Simulation summary

r2SCAN predicts that substitutional N on Ge or Si sites at the Si0.5Ge0.5/Si(111) interface (areal density 1.95 × 10¹⁴ cm⁻²) (remark: another sort of site lies lower; the alloy is an ordered stand-in) has an energy of segregation from the silicon interior to the interface of -0.17 eV, an interface segregation energy with respect to a bulk-like site in Si0.5Ge0.5 of -0.26 eV and an energy to move the dopant from the silicon interior to the Si0.5Ge0.5 interior of 0.08 eV.
r2SCAN gives O as an interstitial at the interface of GaAs on Ge(001) (1.55×10¹⁴ per cm²) (remark: a nearly equal site gives another shift) an energy of segregation from the germanium interior to the interface of -0.10 eV, an interface segregation energy with respect to a bulk-like site in GaAs of -0.56 eV, an energy to move the dopant from the germanium interior to the GaAs interior of 0.46 eV and a change in the band offsets of GaAs relative to Ge of 0.07 eV.
HSE06 gives the chlorine interstitial defect at the interface formed by Si0.5Ge0.5 on the (001) face of silicon (areal density 1.69 × 10¹⁴ cm⁻²) (remark: the alloy is an ordered stand-in) an energy of segregation from the silicon interior to the interface of -0.09 eV, an interface segregation energy with respect to a bulk-like site in Si0.5Ge0.5 of -0.02 eV and an energy to move the dopant from the silicon interior to the Si0.5Ge0.5 interior of -0.07 eV.
r2SCAN predicts that C54-TiSi2(010)/Si(001) interface with Ni substituted for Ti (areal density 1.35 × 10¹⁴ cm⁻²) (remark: another sort of site lies lower; the contact is strongly strained; an idealized interface; this method failed its lab check) has a dopant segregation energy, C54 TiSi2 bulk to interface of -1.31 eV.
r2SCAN gives the Al0.25Ga0.75As/GaAs(001) heterojunction with an interfacial Sb_As defect (areal density 0.78 × 10¹⁴ cm⁻²) an interface segregation energy with respect to a bulk-like site in GaAs of 0.00 eV, an interface segregation energy with respect to a bulk-like site in Al0.25Ga0.75As of -0.08 eV and a change in the band offsets of Al0.25Ga0.75As relative to GaAs of 0.00 eV.
HSE06 predicts that B substituting for Si at the Ag(111)/Si(111) interface (areal density 1.95 × 10¹⁴ cm⁻²) (remark: a nearly equal site gives another shift; an idealized interface; the same calculation in r2SCAN failed its lab check) has an energy of segregation from the silicon interior to the interface of -0.45 eV and a ΔSBH for electrons (doped − undoped) of -0.10 eV.
HSE06 predicts that P substituting for Si at the NiSi2(110)/Si(110) interface (areal density 1.59 × 10¹⁴ cm⁻²) (remark: a nearly equal site gives another shift; an idealized interface; the same calculation in r2SCAN failed its lab check) has an energy of segregation from the silicon interior to the interface of -0.61 eV, an interface segregation energy with respect to a bulk-like site in NiSi2 of -0.79 eV, an energy to move the dopant from the silicon interior to the NiSi2 interior of 0.18 eV and a ΔSBH for electrons (doped − undoped) of -0.34 eV.
r2SCAN predicts that H interstitial at the NiSi2(001)/Si(001) interface (areal density 1.69 × 10¹⁴ cm⁻²) (remark: another sort of site lies lower; an idealized interface; this method failed its lab check) has an energy of segregation from the silicon interior to the interface of -1.38 eV, an interface segregation energy with respect to a bulk-like site in NiSi2 of -1.59 eV, an energy to move the dopant from the silicon interior to the NiSi2 interior of 0.22 eV and a ΔSBH for electrons (doped − undoped) of -0.10 eV.
r2SCAN gives interstitial F at the TiSi(111)/Si(001) interface (areal density 1.12 × 10¹⁴ cm⁻²) (remark: another sort of site lies lower; a nearly equal site gives another shift; an idealized interface; this method failed its lab check) an energy of segregation from the silicon interior to the interface of -1.95 eV, an interface segregation energy with respect to a bulk-like site in TiSi of -2.67 eV, an energy to move the dopant from the silicon interior to the TiSi interior of 0.72 eV and a ΔSBH for electrons (doped − undoped) of -0.06 eV.
r2SCAN predicts that CoSi2(111)/Si(111) interface (type B) with Zr substituted for Co (areal density 0.65 × 10¹⁴ cm⁻²) (remark: another sort of site lies lower; the contact is strongly strained; an idealized interface; this method failed its lab check) has an interface segregation energy with respect to a bulk-like site in CoSi2 of 0.28 eV.
r2SCAN gives the chlorine interstitial defect at the interface formed by GeO2 on the (111) face of germanium (areal density 1.79 × 10¹⁴ cm⁻²) (remark: another sort of site lies lower; a nearly equal site gives another shift; an idealized interface; this method failed its lab check) an energy of segregation from the germanium interior to the interface of -1.75 eV.
HSE06 gives Mn in place of Ga or In at the interface of In0.5Ga0.5As on InP(001) (1.43×10¹⁴ per cm²) an interface segregation energy with respect to a bulk-like site in InP of -0.10 eV, an interface segregation energy with respect to a bulk-like site in In0.5Ga0.5As of 0.05 eV and a site-energy difference ΔE (In0.5Ga0.5As interior − InP interior) of -0.15 eV.
HSE06 predicts that Y dopant on the interfacial Pt site of the PtSi(110)/Si(111) contact (areal density 1.3 × 10¹⁴ cm⁻²) (remark: another sort of site lies lower; a lone dopant may differ; an idealized interface; the same calculation in r2SCAN failed its lab check) has an interface segregation energy with respect to a bulk-like site in PtSi of -1.87 eV and a ΔSBH for electrons (doped − undoped) of -0.16 eV.
r2SCAN predicts that Si impurity on the Ga site at the Pt(001)/GaN(0001) interface (areal density 1.42 × 10¹⁴ cm⁻²) (remark: a nearly equal site gives another shift; the reference site may not be converged; a lone dopant may differ; an idealized interface; this method failed its lab check on Si and Ge) has an interface segregation energy with respect to a bulk-like site in GaN of -1.31 eV.
r2SCAN gives C in place of Si at the interface of TiSi(010) on Si(110) (1.59×10¹⁴ per cm²) (remark: another sort of site lies lower; the contact is strongly strained; an idealized interface; this method failed its lab check) an energy of segregation from the silicon interior to the interface of -0.90 eV, an interface segregation energy with respect to a bulk-like site in TiSi of -1.21 eV and an energy to move the dopant from the silicon interior to the TiSi interior of 0.31 eV.
HSE06 predicts that NiGe(101)/Ge(111) contact with Se dopant atoms on interfacial Ge sites (areal density 1.79 × 10¹⁴ cm⁻²) (remark: the reference site may not be converged; an idealized interface; the same calculation in r2SCAN failed its lab check) has an energy of segregation from the germanium interior to the interface of -2.77 eV, an interface segregation energy with respect to a bulk-like site in NiGe of -1.57 eV and an energy to move the dopant from the germanium interior to the NiGe interior of -1.20 eV.